Task: estimate the PBEsol result for Zn3Si2GeP6 (space group No. 5).
Answer: volume of the unit cell (Z = 2) 455.8 Å³ and volume per atom 18.99 Å³